Crystal, Symmetry, Case, Functional, Remark, Result, expt.
Ru₂Y₃Ge₃, "Cmcm, orthorhombic", -, r²SCAN, -, unscreened free-carrier plasma energy ħω_p 2.20 eV; minimum Drude plasma frequency over polarization directions 1.80 eV; lowest plasmon frequency 16.55 eV; opaque-surface solar absorptance α_sol 51 %; visible transmittance T_vis at a film thickness of 10 nm 32 %; bandwidth of hyperbolic dispersion 0.00 eV, -
CaLaAsSe, R3m, -, r2SCAN+rVV10, without LO-TO splitting, maximum zone-center phonon frequency (no LO-TO splitting) 216 1/cm, -
C4H6CuO5, Pmn21, -, r2SCAN+rVV10, -, elastic constant C11 79.4 GPa; elastic constant C12 14.9 GPa; elastic constant C13 24.0 GPa; elastic constant C22 26.4 GPa; elastic constant C23 12.1 GPa; elastic constant C33 24.8 GPa, -
AlSr₃O, "Pm3̄m, cubic", -, SevenNet-0 (machine-learned potential), -, longitudinal sound velocity v_l (polycrystalline) 4.331 km/s; transverse sound velocity v_t of the polycrystalline aggregate 2.444 km/s; Debye characteristic temperature from elastic data 266.5 K, -
orthorhombic perovskite RuCaO₃, -, "(001)-oriented surface, 5.3 Å film", HSEsol, -, surface ionisation energy 4.50 eV, -
MgLaCsI₆, "P312, trigonal", -, r2SCAN+rVV10, -, occupied I 5p band center relative to the valence band maximum -0.93 eV, -
zinc-blende AlAs, "F4̄3m, cubic", -, "a learned potential, quasi-harmonic to first order, on a structure that the potential relaxed and DFT didn't", -, "orientationally averaged coefficient of linear thermal expansion α at 300 K from a machine-learned interatomic potential 4.0 ppm/°C; average linear CTE (300–1000 K, MLIP) 4.8 ppm/°C; thermodynamic Grüneisen parameter at 300 K computed with a machine-learned interatomic potential 0.60; constant-volume temperature derivative of pressure at 300 K from a machine-learned force field 0.95 MPa/K; lattice thermal expansion coefficient (1/a)(da/dT) at 300 K with an ML potential 4.0 ppm/°C; linear thermal expansion coefficient along the b axis at 300 K from a machine-learned potential 4.0 ppm/°C", "linear thermal expansion coefficient = 5.2 10⁻⁶/K (sphalerite, 300 to 1100 K, mean, from lattice parameter data), Grüneisen parameter = 0.66 (high-temperature value, thermal expansion), linear thermal expansion coefficient = 5.2 10⁻⁶/K (300 K)"
non-crystalline Si₇₈N₁₇O₅ (density 2.291 g/cm³), -, -, r2SCAN+rVV10, a learned potential made the glass, modulus of elasticity 117.784 GPa; average bond length d_avg 2.176 Å; formation energy relative to the pure elements -0.262 eV atom⁻¹; pressure (p) -3.264 GPa, -
Sn₂RhCe, "Cmcm, orthorhombic", -, r²SCAN, -, maximum sphere-projected spin moment 1.06 μB; energy difference E_non-AM − E_AM between the most stable non-altermagnetic and altermagnetic orders -7.1 meV per magnetic atom, -
zinc-blende GaAs, F-43m, In on Ga's site next to interstitial Li, HSE06, -, pair binding energy for Fermi energy at the valence band edge (energy released on pairing) 0.02 eV; pair binding energy for Fermi energy at mid-gap (energy released on pairing) 0.02 eV; pair binding energy for Fermi energy at the conduction band edge (energy released on pairing) 0.02 eV; pair binding energy for neutral pair from neutral constituents (energy released on pairing) 0.02 eV, -
Ti2SiAs3, P-4m2, -, r²SCAN, -, compression modulus 127 GPa, -
Ce₂SeS, "P4/mmm, tetragonal", -, r2SCAN+rVV10, -, heat of formation -2.22 eV atom⁻¹, -
CuPt₅Ni₆, "Immm, orthorhombic", -, r²SCAN, -, volume per atom 12.8 Å³ per atom, -
Pd6Ge2S, P-62m, -, r²SCAN, -, interband imaginary permittivity ε″ at 0.5 eV 92; interband imaginary permittivity ε″ at 0.75 eV 38; interband imaginary permittivity ε″ at 1 eV 31; interband imaginary permittivity ε″ at 1.25 eV 27; interband imaginary permittivity ε″ at 1.5 eV 24; interband imaginary permittivity ε″ at 2 eV 22, -
SiO₂/Si(110) graded interface with In substituted for Si, -, 0.8×10¹⁴ per cm², r²SCAN, an idealized interface; this method failed its lab check, interfacial segregation energy (Si bulk reference) -0.41 eV, -
IrSbSe₄, "C2/m, monoclinic", -, r2SCAN + spin-orbit coupling, "The undoped crystal's own electrons and holes change the coefficient by 10 μV/K or more up to 10¹⁸ per cm³ at 600 K and up to 10¹⁹ at 900 K, and the second set's often at heavier doping and lower temperature too. Those values hang on the gap, and on giving electrons and holes the same relaxation time. r2SCAN usually makes a gap too narrow. HSE06 gives these bands a gap of 0.95 eV", n_i at 300 K 1.8e+14 cm^-3; n_i at 600 K 3.5e+17 cm^-3; n_i at 900 K 6.5e+18 cm^-3, -
Pt₈Re, "I4/mmm, tetragonal", -, PBEsol, -, lowest optical-branch frequency at the BZ center (negative for an imaginary mode) 83.75 1/cm, -
Ga4AlAs4N, P1, -, rev-vdW-DF2, -, calculated E_g 0.54 eV, -
CoBa₂O₄, "Cmcm, orthorhombic", -, r2SCAN+U shifted to the HSE06 gap, -, long-wavelength refractive index 1.92; electronic part of the relative permittivity (ε_el) 3.67; refractive index at a wavelength of 589 nm 1.99; birefringence Δn at long wavelengths 0.045; optical anisotropy Δn (589 nm) 0.055; Abbe number 14, -
HfTiRh2Sb2, Pm, -, HSE06, -, calculated smallest direct gap 1.47 eV; bandgap calculated with spin–orbit coupling (SOC) 1.41 eV; calculated E_g^dir (with SOC) 1.44 eV, -
Sn₃Pb₃S₂Se₄, "P3̄m1, trigonal", +1.5% uniaxial strain along [1-100], SG4, without LO-TO splitting, maximum zone-center phonon frequency (no LO-TO splitting) 224 1/cm, -
ZrNi₂Ge₂, "P4/nmm, tetragonal", "aluminum on the germanium site (AlGe) (5-fold site), 1 in 16", PBEsol, -, "near-Fermi-level density of states (DOS, window half-width ≈ 0.4 eV) 0.544 states/eV per atom", -
Sn₃Cu₂Au, "P3̄m1, trigonal", -, HSE06, -, "near-Fermi-level density of states (DOS, window half-width ≈ 0.4 eV) 0.272 states/eV per atom", -
InRh₄Sc₅, "P4/mmm, tetragonal", -, r²SCAN, -, real permittivity ε′ at 633 nm -3.2; ε_2 at 633 nm 13, -